First-principles data

CsRbAuBr [R3m] by r²SCAN+rVV10 shifted to the HSE06 gap => refractive index for 589 nm light polarised normal to the c axis 1.97, RI at 589 nm (along c) 1.95
Im-3m Li(110) on P-6m2 MoC(11-20) by r²SCAN+rVV10 => work per unit area to separate the interface into two free surfaces 2.42 J/m², smallest cross-interface atomic separation 2.24 angstrom, ΔΦ (Li relative to MoC) -1.03 eV
Ho5Ni2Bi [I4/mcm] by r2SCAN => V/N 24.2 Å³ per atom
Nb₃TaHf₃C₇ [Cm], neutral carbon-site vacancy (V(C)) (site 7 of 7), relative to the pure elements, supercell of 42 atoms by PBEsol => formation enthalpy -0.07 eV
Nb₄SbS₈ [P6₃/mmc] by r2SCAN => ρλ figure of merit along the worst transport axis 438 ×10⁻¹⁶ Ω m²
weberite-type Ag₂Te₂O₇ by r²SCAN with spin–orbit coupling (remark: The undoped crystal's own electrons and holes change the coefficient by 10 μV/K or more up to 10²¹ per cm³ at 300 K, up to 10²¹ at 600 K and up to 10²¹ at 900 K, and the second set's often at heavier doping and lower temperature too. Those values, of which some even have their sign reversed, hang on the overlap, and on giving electrons and holes the same relaxation time. r2SCAN can close a real gap. HSE06 gives these bands a gap of 0.65 eV; The holes are so heavy that they may hop rather than move in bands, which the calculation assumes) => intrinsic Seebeck coefficient along the a axis at room temperature -91 μV K⁻¹, intrinsic Seebeck coefficient along the a axis at 600 K -92 μV K⁻¹, intrinsic Seebeck coefficient along the a axis at 900 K -95 μV K⁻¹, Seebeck coefficient Sb of the undoped material at room temperature -57 μV K⁻¹, Seebeck coefficient Sb of the undoped material at 600 K -75 μV K⁻¹, Seebeck coefficient Sb of the undoped material at 900 K -84 μV K⁻¹
Rb₂TiF₆ (rubidium hexafluorotitanate) [P6₃mc] by r²SCAN shifted to the HSE06 gap => refractive index extrapolated to infinite wavelength 1.51, ε∞ 2.27, index of refraction at 589 nm 1.52, zero-frequency electronic birefringence Δn(0) 0.009, 589 nm birefringence 0.009, Abbe no. 61
hexagonal AlN(112̄0)/cubic Mg₂Sn(111) interface by r²SCAN+rVV10 => work per unit area to separate the interface into two free surfaces 0.992 J/m², smallest cross-interface atomic separation 2.05 angstrom, dipole potential step across the interface 0.202 eV
interface between NiAl(110) and LaAlO₃(112̄0) by r²SCAN+rVV10 (remark: this method failed a lab check: a work of adhesion's change between two substrates) => reversible work per unit area to separate the interface into two free surfaces 1.10 J/m², adhesion work (no more than twice the surface energy of the metal) 1.10 J/m², θc 117 °
PtCo₃ [Pmmn] by r2SCAN => magnetic moment per atom 1.51 μ_B/atom
Au₂YbSi₂ [I4/mmm] by r2SCAN => η of the EFG at Si 0.00
MgPtTe [F-43m], (331) surface by r²SCAN+rVV10 => surface energy per unit area 0.89 J/m²
Ga₄Au₃IrY₂ [P4̄m2] by r2SCAN => Y 4d electron count per atom (filled states) 2.0, occupied Y 4d band centre relative to EF -2.66 eV, Ir 5d electron count per atom (filled states) 8.1, occupied Ir 5d band centre relative to EF -2.79 eV, Au 5d electron count per atom (filled states) 9.5, occupied Au 5d band centre relative to EF -5.63 eV
NbRbTe₂ [P6̄m2] by PBEsol => wavenumber of the lowest-lying optical phonon at the Brillouin zone centre (negative if imaginary) 65.03 cm^-1, lattice thermal conductivity at room temperature, averaged over x, y and z 3.500 W/m·K, κph(300 K) perpendicular to the c axis 3.969 W/m·K, c-axis phonon thermal conductivity κph at room temperature 2.562 W/m·K, mean κ_lat of the monoisotopic crystal at room temperature 3.536 W/m·K
Cd₇SSe₂Te₄ [Cm], indium-on-cadmium substitution (In(Cd)) (site 4 of 7), 1 in every 14 substituted by LDA (remark: doubtful: it includes the strain energy of another functional's geometry) => energy of substitution 0.58 eV
Re2FeB [P63/mmc] by r2SCAN => enthalpy of formation 0.15 eV per atom
amorphous tin gallium indium oxide (Sn₀.₇₃Ga₀.₁₇In₀.₁O₁.₈₆₅) by r²SCAN+rVV10 (remark: a learned potential made the glass) => k_min(300 K) in the Cahill-Pohl model 0.95 W/m·K, high-temperature amorphous limit of thermal conductivity (Cahill–Pohl) 1.1 W/m·K, longitudinal sound velocity 5.12 km/s, transverse sound velocity 2.69 km/s
MnPo [F4̄3m] by HSE06+D3 => calculated direct gap Eg^dir 2.25 eV, bandgap calculated with spin–orbit coupling (SOC) 1.82 eV, ρ_calc 6.57 g/cm3
Zn₂NiCo₃Sc₆ [I4mm] by r2SCAN (remark: doubtful) => enthalpy of formation -0.40 eV per atom
ScLaGeO₅ [C2/c], sulfur-on-oxygen substitution (S(O)) (site 1 of 3), doped with 3.33% sulfur by HISS+SOC => calculated max. energy gap near EF 4.730 eV, calculated HOMO-LUMO energy gap ΔEHL 4.730 eV
ordered InSb₀.₂₅As₀.₇₅ [P4̄3m] by r²SCAN+rVV10 => η of the EFG at As 0.00, magnitude of the As quadrupole coupling constant 22.8 MHz, maximum arsenic nuclear quadrupole resonance (NQR) frequency 11.4 MHz
Au(BF4)F [P4/n] by r2SCAN => electron density-of-states effective mass 8.7 m₀, CB effective density of states at room temperature 6.4e+20 cm^-3, energy of the next same-spin conduction band above the lowest conduction band 0.00 eV, hole effective mass 0.78 m₀, m*_DOS,h 7.3 m₀, valence band effective density of states Nv at room temperature 5e+20 cm^-3
Al₃CuAs₂Se₂ [P4̄m2] by r²SCAN with spin–orbit coupling (remark: The undoped crystal's own electrons and holes change the coefficient by 10 μV/K or more up to 10¹⁸ per cm³ at 900 K, and the second set's often at heavier doping and lower temperature too. Those values hang on the gap, and on giving electrons and holes the same relaxation time. r2SCAN usually makes a gap too narrow. HSE06 gives these bands a gap of 1.97 eV) => relaxation-time-normalized electrical conductivity of the undoped crystal parallel to the a axis at 900 K 0.0042 ×10¹⁸ per Ω m s, intrinsic c-axis conductivity normalised by the relaxation time τ at 900 K 0.0014 ×10¹⁸ per Ω m s
Ga₈Ag₂Pd₃ [P2/m] by r2SCAN => Ga 4p electron count per atom (filled states) 2.0, occupied Ga 4p band centre relative to EF -3.79 eV